Crystal & Symmetry & System & Theory & Remark & Result \\
\hline
ordered Mg$_{0.5}$Zn$_{0.5}$La$_{2}$ & P4/mmm & - & PBEsol & - & minimum optical phonon frequency ω$_{min}$ at the Γ point (imaginary modes negative) 39.09 cm^-1 \\
LiLa2NbO6 & P21/c & +1% biaxial strain in the (001) plane & PBEsol & - & minimum optical phonon frequency ω$_{min}$ at the Γ point (imaginary modes negative) 62.41 cm^-1; relative permittivity ε$_{r}$ (electronic contribution, averaged over directions) 5.003; n$_{avg}$ (long-wavelength limit, mean over directions) 2.237 \\
SbAsS$_{3}$ & Pnma & - & r2SCAN+rVV10 & - & ΔH$_{f}$ -0.21 eV atom⁻¹ \\
DyAlO$_{3}$ (dysprosium orthoaluminate) & Pnma & - & r2SCAN shifted to the HSE06 gap & - & long-wavelength refractive index 1.90; optical permittivity ε$_{opt}$ 3.63; optical constant n at 589 nm 1.93; static electronic birefringence 0.029; Δn at 589 nm 0.031; constringence 64 \\
Zr-Mo-Pd compound Zr$_{4}$MoPd$_{3}$ & P4/mmm & - & r²SCAN & - & density of states at the Fermi energy 0.95 per eV per atom \\
manganese chromium fluoride (Mn$_{4}$CrF$_{10}$) & R-3m & - & r2SCAN+U & - & calculated density 4.42 g/cm3 \\
wurtz-stannite Li$_{2}$CdSiS$_{4}$ & - & missing Cd atom & r2SCAN with HSE06 band edges & further charges may be stable & (2+/0) charge transition level above the VBM 0.86 eV; (2+/0) charge transition level below the CBM 3.00 eV; (−/2−) charge transition level above the VBM 1.80 eV; (−/2−) charge transition level below the CBM 2.06 eV \\
Y-Sc-Zn compound Y$_{2}$ScZn$_{3}$ & P-3m1 & - & r²SCAN & - & real part ε$_{1}$ of the complex permittivity for 633 nm light 4.1; imaginary part of the dielectric function at 633 nm 17 \\